Formula & Space group & Functional & NN Li–Se separation [Å] & NN Sm–Se separation [Å] & NN Pm–Se separation [Å] \\
\hline
Li2PmSmSe4 & P2/m & r2SCAN & 2.87 & 2.92 & 2.93 \\